formula & space group & method & remark & result \\
\hline
NaP & P21/c, No. 14 & DFT-PBE & - & unit cell volume 339.7 Å³; number of formula units Z 8 \\
Sc3Pd2Cu & P4/mmm, No. 123 & DFT-PBEsol & - & unit cell volume (6 atoms) 102.8 Å³ \\
Ti3O4 & I4/mmm, No. 139 & DFT-r2SCAN & - & unit cell volume 138.7 Å³; number of formula units Z 2 \\
ThMnH3 & P4/mmm, No. 123 & DFT-r2SCAN & - & unit cell volume 52.30 Å³; number of formula units Z 1 \\
Sc2Co3Sn & P63/mmc, No. 194 & DFT-r2SCAN & - & unit cell volume 190.4 Å³; number of atoms in the cell 12; volume per atom 15.87 Å³ \\
MnFe2CoB2 & Cmm2, No. 35 & DFT-PBEsol & - & unit cell volume 204.3 Å³; number of atoms in the cell 24 \\
CoRh4Ni2Cu & P4mm, No. 99 & DFT-HSE06 & doubtful & unit cell volume (8 atoms) 103.0 Å³ \\
cubic RbGeI3 & - & DFT-PBEsol & - & unit cell volume (5 atoms) 200.0 Å³ \\
TaCu2Al5 & I4/mmm & DFT-r2SCAN & - & unit cell volume (16 atoms) 230.0 Å³ \\
Ba3In2P4 & Pnnm, No. 58 & DFT-r2SCAN & - & unit cell volume 553.5 Å³; number of atoms in the cell 18 \\
CoIn2 & Fddd, No. 70 & DFT-PBEsol & - & unit cell volume 847.6 Å³; number of formula units Z 16 \\
BaNb2O6 & P-3, No. 147 & DFT-r2SCAN & - & unit cell volume (9 atoms) 141.0 Å³ \\